Simulation summary

trigonal K2GeF6 by DFT (r2SCAN) -> rigidity modulus 16.7 GPa, modulus of elasticity 43.0 GPa, Poisson's coefficient ν 0.29, D_calc 3.50 g cm⁻³, bulk modulus 33.7 GPa, elastic anisotropy index Aᵁ 1.0 [experiment: density 3.32 g/cm³]
Ni4Sc3 in R-3 by DFT (r2SCAN) -> rigidity modulus 30.6 GPa, modulus of elasticity 84.4 GPa, Poisson's coefficient ν 0.38, D_calc 5.89 g cm⁻³, bulk modulus 117 GPa, elastic anisotropy index Aᵁ 0.35
Y5Ge2O12 in C2/m by DFT (r2SCAN) -> rigidity modulus 75.2 GPa, modulus of elasticity 196 GPa, Poisson's coefficient ν 0.30, D_calc 5.38 g cm⁻³, bulk modulus 166 GPa, elastic anisotropy index Aᵁ 0.12
Ca3AgO in Pm-3m by DFT (r2SCAN) -> rigidity modulus 28.5 GPa, modulus of elasticity 72.4 GPa, Poisson's coefficient ν 0.27, D_calc 3.65 g cm⁻³, bulk modulus 52.6 GPa, elastic anisotropy index Aᵁ 0.40
Cu2AgAsTe4 in I-42m by r2SCAN+rVV10 -> rigidity modulus 18.7 GPa, modulus of elasticity 50.5 GPa, Poisson's coefficient ν 0.35, D_calc 6.18 g cm⁻³, bulk modulus 55.7 GPa, elastic anisotropy index Aᵁ 0.97
Li2Si in R-3m by DFT (r2SCAN) -> rigidity modulus 27 GPa, modulus of elasticity 64 GPa [experiment: Li2Si (phase not stated): Young's modulus 68 GPa (approximate, read from a plot, nanoindentation)]
LiIrAl2 in Fm-3m by DFT (r2SCAN) -> rigidity modulus 68.3 GPa, modulus of elasticity 177 GPa, Poisson's coefficient ν 0.30, D_calc 7.78 g cm⁻³, bulk modulus 148 GPa, elastic anisotropy index Aᵁ 2.3
C18H20N4O4 in P1 by r2SCAN+rVV10 -> rigidity modulus 6.2 GPa, modulus of elasticity 16.5 GPa, Poisson's coefficient ν 0.33, D_calc 1.47 g cm⁻³, bulk modulus 15.4 GPa, elastic anisotropy index Aᵁ 2.7
SrAuGa2Al in Imm2 by DFT (r2SCAN) -> rigidity modulus 38.6 GPa, modulus of elasticity 98.1 GPa, Poisson's coefficient ν 0.27, D_calc 7.14 g cm⁻³, bulk modulus 70.8 GPa, elastic anisotropy index Aᵁ 0.31
Ni2Sc5Te in I4/mcm by DFT (r2SCAN) -> rigidity modulus 32.7 GPa, modulus of elasticity 86.2 GPa, Poisson's coefficient ν 0.32, D_calc 4.90 g cm⁻³, bulk modulus 79.8 GPa, elastic anisotropy index Aᵁ 1.1
B2 PdSc by DFT (r2SCAN) -> rigidity modulus 40 GPa, modulus of elasticity 109 GPa
Al4Au3CuY2 in P-4m2 by DFT (r2SCAN) -> rigidity modulus 37.8 GPa, modulus of elasticity 102 GPa, Poisson's coefficient ν 0.35, D_calc 8.25 g cm⁻³, bulk modulus 111 GPa, elastic anisotropy index Aᵁ 0.21